First-principles data

At the r²SCAN+D4 level, HfLu$_{2}$S$_{5}$ in P$\bar{1}$, No. 2 shows a volume of the conventional unit cell of 753.6 Å³ and a number of formula units Z of 4.
At the PET-OMat-S (machine-learned potential) level, Ta2VMn3Sn2 in Amm2 shows a volume of the conventional unit cell (16 atoms) of 264.5 Å³.
At the optB88-vdW level, rhombohedral Na2ScO6Cl in R-3, No. 148 shows a volume of the conventional unit cell (hexagonal axes, 30 atoms) of 310.2 Å³.
At the PET-OMat-S (machine-learned potential) level, NiFeV$_{4}$ in P4/mmm, No. 123 shows a volume of the conventional unit cell (Z = 1) of 75.18 Å³.
At the HSEsol level, TiRh in Cmcm shows a volume of the conventional unit cell (16 atoms) of 227.9 Å³ and a volume per atom of 14.24 Å³.
According to DFT (PBEsol), LaBi2FeO6 in R3 has a volume of the conventional unit cell (hexagonal axes) of 440.7 Å³, a number of formula units Z of 3 and a volume per atom of 14.69 Å³.
At the DFT (r2SCAN) level, InAgY$_{2}$ in Fm$\bar{3}$m, No. 225 shows a volume of the conventional unit cell (Z = 4) of 406.7 Å³.
According to DFT (r2SCAN), IrFe$_{3}$Zr$_{2}$ in R$\bar{3}$m, No. 166 has a volume of the conventional unit cell (hexagonal axes) of 279.2 Å³, a number of atoms in the cell of 18 and a volume per atom of 15.51 Å³.
According to DFT (r2SCAN), GaAlN2 in P3m1 has a volume of the conventional unit cell of 43.60 Å³, a number of atoms in the cell of 4 and a volume per atom of 10.90 Å³.
According to hybrid DFT (HSE06), LaLiTe$_{2}$ in P3m1, No. 156 has a volume of the conventional unit cell of 138.4 Å³, a number of formula units Z of 1 and a volume per atom of 34.60 Å³.
According to DFT (PBE), Cu$_{2}$NBr in P3m1, No. 156 has a volume of the conventional unit cell of 66.72 Å³, a number of atoms in the cell of 4 and a volume per atom of 16.68 Å³.
According to DFT (r2SCAN), Zn$_{11}$Cu$_{6}$La$_{2}$ in R$\bar{3}$m, No. 166 has a volume of the conventional unit cell (hexagonal axes) of 878.9 Å³, a number of formula units Z of 3 and a volume per atom of 15.42 Å³.
At the DFT (PBE) level, TiZr$_{2}$Hf$_{2}$N$_{5}$ in R$\bar{3}$m, No. 166 shows a volume of the conventional unit cell (hexagonal axes) of 345.2 Å³ and a number of formula units Z of 3.
According to PET-OMat-S (machine-learned potential), VWO$_{4}$ in Cmmm, No. 65 (remark: doubtful: it relaxed to a cell whose proportions differ from the given one's by over 8%) has a volume of the conventional unit cell (Z = 2) of 137.6 Å³.
According to DFT-LDA, K2RbIrH6 in Fm-3m has a volume of the conventional unit cell (40 atoms) of 570.1 Å³ and a volume per atom of 14.25 Å³.
According to DFT (PBEsol), ZrSi in P21/m (remark: doubtful: it relaxed to a cell whose proportions differ from the given one's by over 8%) has a volume of the conventional unit cell of 68.98 Å³ and a number of formula units Z of 2.